Simulation summary

With PET-OMat-S (machine-learned potential), we obtain for Sr5MgIn4 [P4/mmm] (remark: doubtful: it relaxed to a cell whose proportions differ from the given one's by over 8%) a volume of the conventional unit cell (10 atoms) of 344.0 Å³ and a volume per atom of 34.40 Å³.
With r2SCAN+rVV10, we obtain for K2SnBr6 [P21/c] a volume of the conventional unit cell of 577.6 Å³ and a number of formula units Z of 2.
Calculations on SnSi5C6 [Pm] with GFN1-xTB (tight binding) yield a volume of the conventional unit cell of 138.5 Å³ and a number of atoms in the cell of 12.
With r2SCAN, we obtain for BaSc4Os2SnGe [P4/nmm] a volume of the conventional unit cell of 403.4 Å³ and a number of atoms in the cell of 18.
With PET-OMat-S (machine-learned potential), we obtain for Ta3B4 [Immm] a volume of the conventional unit cell of 145.9 Å³ and a number of formula units Z of 2.
Calculations on Mg2NCl [P63/mmc] with PBEsol yield a volume of the conventional unit cell (Z = 2) of 110.8 Å³ and a volume per atom of 13.85 Å³.
With PBE, we obtain for HoCuMnSn2 [P4/nmm] a volume of the conventional unit cell of 211.0 Å³, a number of atoms in the cell of 10 and a volume per atom of 21.10 Å³.
Calculations on Cs2RbYF6 [Fm-3m] with r2SCAN yield a volume of the conventional unit cell (Z = 4) of 899.2 Å³.
With r2SCAN, we obtain for BiMnSnO6 [P42nm] a volume of the conventional unit cell (Z = 2) of 215.6 Å³.
Calculations on BaTa2O6 [P-31m] with LDA yield a volume of the conventional unit cell of 134.4 Å³, a number of formula units Z of 1 and a volume per atom of 14.93 Å³.
With SevenNet-0+D3(BJ) (machine-learned potential), we obtain for Au2S [Pn-3m] a volume of the conventional unit cell of 146.0 Å³ and a number of formula units Z of 2.
With r2SCAN, we obtain for CaMg3Ni2H8 [P-1] a volume of the conventional unit cell of 290.4 Å³ and a number of atoms in the cell of 28.